HfMoN2 (P-6m2, No. 187), C-for-N substitution, C doping level: 12.5% | GGA-PBE | cell parameter a: 3.009 Å | lattice parameter c: 5.566 Å | average bond length at the dopant site (6 nearest neighbors): 2.215 Å | relative change in volume per atom: 0.360 %
ScY2AlN4 (Cmmm, No. 65) | GGA-PBEsol | CBM effective mass: 0.18 mₑ
AuPo (C2/m, No. 12) | r2SCAN+rVV10 | crystal density: 12.33 g/cc | crystal binding energy relative to isolated atoms: 3.11 eV/atom | density of states at the Fermi level: 0.282 per eV per atom
MgPtAu4 (P-6, No. 174) | r²SCAN | total magnetic moment per atom: 0.00 μ_B/atom
Hf5Si3B (P63/mcm) | r²SCAN | average volume per atom: 16.7 Å³ per atom
silver selenide (Pnma, No. 62) | r²SCAN | total magnetic moment per atom: 0.00 μ_B/atom
Cs2Pb2S3 (R-3m) | r2SCAN+rVV10 | crystal density: 4.55 g/cc | E_compound − E_competing phases: 99 meV atom⁻¹ | crystal binding energy relative to isolated atoms: 3.29 eV/atom
KSi2O4Br (R-3m) | r2SCAN+rVV10 | enthalpy of formation: -2.71 eV/atom